We ran DFT (r2SCAN) on MnNi4Ga3 (space group P4/mmm) and found that its shear modulus is 44 GPa and its Young's modulus is 121 GPa. We ran DFT (r2SCAN) on Ni2SnP (space group Pnma, no. 62) and found that its shear modulus is 62 GPa and its Young's modulus is 161 GPa. We ran DFT (r2SCAN) on BaAg3Al5 (space group Cmcm, no. 63) and found that its shear modulus is 34 GPa and its Young's modulus is 89 GPa. When ErFe2B2 (space group I4/mmm) is calculated with DFT (r2SCAN), the shear modulus is 101 GPa, the Young's modulus is 252 GPa, the Poisson ratio is 0.25, the density is 8.80 g/cm³, the hydrostatic bulk modulus is 162 GPa and the universal anisotropy index is 2.5. When YbAuIn2 (space group Cmcm) is calculated with DFT (r2SCAN), the shear modulus is 34.9 GPa, the Young's modulus is 90.0 GPa, the Poisson ratio is 0.29, the density is 10.7 g/cm³, the hydrostatic bulk modulus is 70.4 GPa and the universal anisotropy index is 0.76. We ran DFT (r2SCAN) on TaMoC2 (space group R-3m) and found that its shear modulus is 205 GPa and its Young's modulus is 512 GPa. We ran r2SCAN+rVV10 on Cs3Tl2Br7 (space group I4/mmm) and found that its shear modulus is 5.9 GPa, its Young's modulus is 16.1 GPa, its Poisson ratio is 0.36, its density is 4.77 g/cm³, its hydrostatic bulk modulus is 19.5 GPa and its universal anisotropy index is 1.4. We ran r2SCAN+rVV10 on C10H9NO5S (space group P-1, no. 2) and found that its shear modulus is 3.3 GPa, its Young's modulus is 9.1 GPa, its Poisson ratio is 0.37, its density is 1.63 g/cm³, its hydrostatic bulk modulus is 11.0 GPa and its universal anisotropy index is 7.1. When MgWB4 (space group P6/mmm, no. 191) is calculated with DFT (r2SCAN), the shear modulus is 198 GPa, the Young's modulus is 457 GPa, the Poisson ratio is 0.16, the density is 7.70 g/cm³, the hydrostatic bulk modulus is 216 GPa and the universal anisotropy index is 0.58. When Sr2Pt2Zn15 (space group R-3m, no. 166) is calculated with DFT (r2SCAN), the shear modulus is 38.4 GPa, the Young's modulus is 99.5 GPa, the Poisson ratio is 0.30, the density is 8.20 g/cm³, the hydrostatic bulk modulus is 80.6 GPa and the universal anisotropy index is 0.40. When Sc2FeZn6 (space group C2/m, no. 12) is calculated with DFT (r2SCAN), the shear modulus is 27.9 GPa, the Young's modulus is 76.0 GPa, the Poisson ratio is 0.36, the density is 6.26 g/cm³, the hydrostatic bulk modulus is 93.2 GPa and the universal anisotropy index is 3.3. We ran r2SCAN+U on MgV2O4 (space group I41/a, no. 88) and found that its shear modulus is 71 GPa and its Young's modulus is 187 GPa.